Calculated properties

compound	space group	functional	remark	ratio of bulk modulus to shear modulus	compressional wave velocity [km s⁻¹]	transverse speed of sound [km s⁻¹]	average sound speed v<sub>avg</sub> [km s⁻¹]	θ<sub>Debye</sub> [K]	κ<sub>min</sub> [W/(m·K)]
La<sub>2</sub>GaSbO<sub>7</sub>	Imma	r2SCAN meta-GGA	-	2.15	6.50	3.48	3.89	489	1.3
Rb2K2BeP2	R-3m	r²SCAN+rVV10	-	2.65	3.55	1.78	2.00	184	0.38
Cu<sub>3</sub>Ag<sub>4</sub>	I4/mmm	r2SCAN meta-GGA	metallic, and in good metals electrons carry most of the heat	3.64	4.06	1.82	2.05	249	0.71
Sc<sub>3</sub>ZrO	Cm	r2SCAN meta-GGA	metallic, and in good metals electrons carry most of the heat	1.84	6.08	3.41	3.80	423	1.0